Computed values

IrO2 in contact with Ge(100) by r2SCAN with HSE06 band edges (remark: this method failed a lab check: a barrier's change between two nitrides or other such compounds on Si or Ge) -> electron barrier 0.759 eV, hole barrier -0.107 eV
Sr2Pt3CuAl4 (space group P-4m2) by DFT-r2SCAN -> mean Bader charge (Sr) 1.40 e, mean Bader charge (Pt) -2.85 e, mean Bader charge (Cu) -0.94 e, mean Bader charge (Al) 1.67 e